Computed values

Q: What does r2SCAN meta-GGA give for RuAsTe in #14?
A: The average Ru Bader charge is -0.03 e, the average As Bader charge is -0.09 e and the average Te Bader charge is 0.12 e.

Task: estimate the r2SCAN meta-GGA result for Ca3InGa in #63.
Answer: average Ca Bader charge 1.23 e, average In Bader charge -1.89 e and average Ga Bader charge -1.79 e

Q: What does r2SCAN+rVV10 give for AgMo6Te6 in #12?
A: The average Ag Bader charge is 0.21 e, the average Mo Bader charge is 0.47 e and the average Te Bader charge is -0.51 e.

Q: What does r2SCAN meta-GGA give for Mg6AlO8 in #225?
A: The average Mg Bader charge is 1.75 e, the average Al Bader charge is 2.57 e and the average O Bader charge is -1.63 e.

Task: estimate the r2SCAN+rVV10 result for KNaZnTe2 in #15.
Answer: average K Bader charge 0.82 e, average Na Bader charge 0.82 e, average Zn Bader charge 0.59 e and average Te Bader charge -1.11 e

Task: estimate the r2SCAN meta-GGA result for BaPt2Cu in #166.
Answer: average Ba Bader charge 1.34 e, average Pt Bader charge -0.74 e and average Cu Bader charge 0.13 e

Q: What does r2SCAN meta-GGA give for KPtPaS3 in Cmcm?
A: The average K Bader charge is 0.84 e, the average Pt Bader charge is -0.25 e, the average Pa Bader charge is 2.22 e and the average S Bader charge is -0.93 e.

Q: What does r2SCAN+U give for ZnCoPuO6 in #163?
A: The average Zn Bader charge is 1.47 e, the average Co Bader charge is 1.50 e, the average Pu Bader charge is 2.74 e and the average O Bader charge is -0.95 e.

Q: What does r2SCAN meta-GGA give for Ca2MgAsN in P4/mmm?
A: The average Ca Bader charge is 1.40 e, the average Mg Bader charge is 1.60 e, the average As Bader charge is -2.15 e and the average N Bader charge is -2.25 e.

Q: What does r2SCAN meta-GGA give for Bi3OsO7 in #4?
A: The average Bi Bader charge is 1.98 e, the average Os Bader charge is 2.34 e and the average O Bader charge is -1.18 e.

Task: estimate the r2SCAN meta-GGA result for Nb5Rh6Pd in Immm.
Answer: average Nb Bader charge 1.13 e, average Rh Bader charge -0.86 e and average Pd Bader charge -0.47 e

Q: What does r2SCAN+rVV10 give for C7H7BBr2O4 in P-1?
A: The average C Bader charge is 0.04 e, the average H Bader charge is 0.41 e, the average B Bader charge is 2.32 e, the average O Bader charge is -1.34 e and the average Br Bader charge is -0.05 e.

Q: What does r2SCAN meta-GGA give for CdZn3O4 in #31?
A: The average Cd Bader charge is 1.22 e, the average Zn Bader charge is 1.28 e and the average O Bader charge is -1.27 e.

Q: What does r2SCAN meta-GGA give for La6RhO12 in R-3?
A: The average La Bader charge is 2.13 e, the average Rh Bader charge is 1.99 e and the average O Bader charge is -1.23 e.

Task: estimate the r2SCAN meta-GGA result for BaIr2Sb2 in #11.
Answer: average Ba Bader charge 1.28 e, average Ir Bader charge -0.99 e and average Sb Bader charge 0.34 e

Q: What does r2SCAN meta-GGA give for Y10RuIn3 in P63/mmc?
A: The average Y Bader charge is 1.06 e and the average In Bader charge is -2.05 e.

Task: estimate the r2SCAN+rVV10 result for MnCrTe4 in #10.
Answer: average Mn Bader charge 0.83 e, average Cr Bader charge 0.95 e and average Te Bader charge -0.45 e

Q: What does r2SCAN meta-GGA give for V12Ge3Si in #47?
A: The average V Bader charge is 0.47 e, the average Ge Bader charge is -1.42 e and the average Si Bader charge is -1.45 e.

Task: estimate the r2SCAN meta-GGA result for ScRh2Sb in #123.
Answer: average Sc Bader charge 1.61 e, average Rh Bader charge -0.83 e and average Sb Bader charge 0.04 e

Task: estimate the r2SCAN meta-GGA result for Ca4TlPb3 in P4/mmm.
Answer: average Ca Bader charge 1.33 e, average Tl Bader charge -1.26 e and average Pb Bader charge -1.36 e

Q: What does r2SCAN meta-GGA give for BaAl11 in #141?
A: The average Ba Bader charge is 1.12 e and the average Al Bader charge is -0.10 e.

Q: What does r2SCAN meta-GGA give for Y3Ge5 in Fdd2?
A: The average Y Bader charge is 1.63 e and the average Ge Bader charge is -0.98 e.

Task: estimate the r2SCAN meta-GGA result for Y3As2S in P-3m1.
Answer: average Y Bader charge 1.80 e, average As Bader charge -1.90 e and average S Bader charge -1.60 e

Q: What does r2SCAN meta-GGA give for Hf5AuSb3 in #193?
A: The average Hf Bader charge is 1.20 e, the average Au Bader charge is -1.47 e and the average Sb Bader charge is -1.52 e.